Computed values

PBEsol run on AlCuCo (space group Imma) (remark: another spin order may be lower) finished: net moment = 0.87 μB per formula unit
PBE run on Ca2RhNiIn2 (space group P21/m) finished: total magnetic moment per formula unit = 0.00 μB